Computed values

NiRh4Ga5 [P4/mmm]
functional: DFT (r2SCAN)
unit cell volume (10 atoms): 132.3 Å³

orthorhombic CsAuPbTe2 [Cmme, No. 67]
functional: hybrid DFT (HSE06)
cell volume: 841.9 Å³
number of atoms in the cell: 20

tetragonal OsAl2 [I4/mmm, No. 139]
functional: HSE06+D3
unit cell volume: 79.38 Å³
number of atoms in the cell: 6
volume per atom: 13.23 Å³

triclinic C10H8CuN2O6V2 [P-1, No. 2]
functional: r2SCAN+rVV10
unit cell volume (58 atoms): 598.0 Å³